PBEsol, harmonic gives NiPd2Te2 (nickel palladium telluride) (#72) (element: Te) a top-to-bottom frequency ratio of the lowest-lying gap in the PBEsol phonon spectrum (1 when there is no gap) of 1, a PBEsol zero-point energy of 24.1 meV/atom, a PBEsol vibrational entropy S_vib at 298 K of 198.0 J/(mol K), a Te-projected mean phonon frequency from PBEsol of 127 cm^-1, a mean force constant of Te (PBEsol) of 140 N/m and a one-dimensional root mean square displacement of tellurium atoms at 0 K (PBEsol) of 0.036 angstrom.